crystal & symmetry & system & theory & result \\
\hline
RuMgTlF₆ & Cm & Mössbauer hyperfine parameters of 99Ru & r²SCAN & average isomer shift relative to Ru metal -0.76 mm/s \\
InMo₃Cr₂V₆ & Immm & at p = 12 GPa & r²SCAN & longest Mo–X distance (X = first-shell neighbor) 3.005 Å; relative volume variation -4.968 % \\